1. Sr2PtLi [R3m]: r2SCAN formation energy from the elements -0.53 eV per atom
2. Al2 Cu1 Ti3 [No. 156]: r²SCAN-L DOS within ~0.2 eV of EF 0.990 states/eV per atom
3. Hf1 In2 [No. 63]: r2SCAN C_abs/V of a small sphere in water (400–700 nm) 11 μm²/μm³, C_abs/V of a small sphere in water (700–1350 nm) 5.0 μm²/μm³
4. fayalite (Fe2SiO4): BLYP formation energy from the elements -1.76 eV per atom; vs observed: formation enthalpy = -1479.9 kJ/mol (fayalite, 298 K)
5. Mo1 O8 Ti1 V2 [No. 35]: PBEsol DOS within ~0.4 eV of EF 0.486 states/eV per atom, electron spin polarization in an energy window around EF 35.38 %, maximum site-projected spin moment 1.033 Bohr magnetons
6. Ba1 H1 Mg1 P1 [No. 186], -3% biaxial strain in the (0001) plane: WC (remark: without LO-TO splitting) top zone-centre optical mode 1165 1/cm
7. Hf1 O4 Sc1 Ti2 [No. 10], on the lattice of ScHfTi2N4: HSE06 computed energy band gap 0.00 eV
8. Mg2Cu2Al [Immm]: r2SCAN formation energy from the elements -0.15 eV per atom
9. Cs2 F8 Np1 [No. 139]: r2SCAN magnetic moment per atom 0.09 μB/atom
10. Ba1 F8 Fe1 Sn2 [No. 2]: r²SCAN+U E above hull 80 meV per atom, ρ 4.94 g/cm3, SOC-corrected formation energy -2.830 eV per atom
11. Ba3Si2As4 [C2/c]: r²SCAN+rVV10 shifted to the HSE06 gap n∞ 3.39, ion-clamped dielectric constant 11.5, optical constant n at 589 nm 3.89, birefringence in the long-wavelength limit 0.335, birefringence Δn at 589 nm 0.814, threshold energy for direct absorption of 1 per micrometer 0.96 eV
12. C3H3IO2 [No. 64]: r²SCAN+rVV10 E above hull 246 meV per atom, cohesive energy 4.55 eV per atom, ρ 2.80 g/cm3, SOC-corrected formation energy -0.400 eV per atom
13. Ga7 Mg1 Zn2 [No. 65]: r2SCAN magnitude of CQ(Zn) 7.76 MHz, highest Zn NQR frequency 2.32 MHz
14. Al2 Be1 N4 Si1(110) surface [No. 121], top layer BeSiN2, then Al2N2, from the bulk band edges: r2SCAN surface EA 3.23 eV
15. MnAl0.5Ga0.5 [P4/mmm], random alloy: r2SCAN formation energy from the elements -0.28 eV per atom
16. Cs1 Mo2 O8 Y1 [No. 13]: r²SCAN with spin–orbit coupling VB spin splitting 0.00 meV, valence-band spin-splitting coefficient α 0.00 eV Å, spin-orbit-induced spin splitting in the conduction band 0.00 meV, k-linear conduction-band spin-splitting coefficient 0.00 eV Å